crystal & space group & method & result \\
\hline
Ta2RuPt6 & C2/m & r2SCAN & real part of the dielectric constant at a wavelength of 633 nm -0.24; imaginary relative permittivity (2nk) at 633 nm 29 \\
AgZn$_{2}$AlTe$_{4}$ & I$\bar{4}$2m & r2SCAN and r2SCAN+rVV10 & optical dielectric constant 7.82; ionic part of the relative permittivity 2.28; refractive index n 2.80; optical anisotropy Δn 0.005; reflectivity below the band gap 0.224; electronic dipole polarizability 38.7 Å³ per formula unit \\
Ac$_{3}$VN$_{5}$ & I4/mcm & r2SCAN & DOS at E$_{F}$ with SOC 0.33 per eV per atom \\
Ca$_{2}$AlGaTa$_{2}$O$_{10}$ & C2 & PBEsol & lowest zone-centre optic mode frequency (negative when imaginary) 34.29 cm^-1; average high-frequency dielectric constant 4.107; orientationally averaged refractive index in the long-wavelength limit 2.026 \\